Simulation summary

Calculations on a fcc silver(111)/rhombohedral antimony telluride (0001) stack with r2SCAN+rVV10 yield a minimum interfacial distance of 2.78 Å and an interfacial dipole shift of 0.259 eV. With DFT-r2SCAN, we obtain for Mg₅Pd₄Al (P4/mmm) a ρλ product along the least favorable axis of 16.3 ×10⁻¹⁶ Ω m². With DFT-r2SCAN, we obtain for the (112) facet of Zr₂Co₂Ga (Immm) (remark: on (112), with the saddle 0.40 eV below the gas) an energy barrier for dissociating gaseous NH₃ on the surface (r²SCAN) of 0.00 eV. With DFT-PBEsol, we obtain for MgB₂C₂ (Pnnm) (at 20 GPa) (remark: without LO-TO splitting) a highest optical phonon frequency at Γ of 1226 1/cm.